* orthorhombic Ca2NbN3 (Cmc21): MACE-MPA-0 (machine-learned potential) VRH shear modulus G 41.24 GPa, VRH Young's modulus 107.0 GPa, Poisson's ratio (Hill) 0.296